Computed values

CuPtAl12 (R-3) | EAM (force field) (remark: without LO-TO splitting) | highest-frequency Γ mode without LO–TO splitting: 316 1/cm